{"compound": "HgH2P4O12", "space_group": "P21/c", "method": "DFT-r2SCAN", "mean Bader basin volume (Hg) [Å³]": 18.2, "mean Bader basin volume (H) [Å³]": 1.2, "mean Bader basin volume (P) [Å³]": 2.9, "mean Bader basin volume (O) [Å³]": 16.8}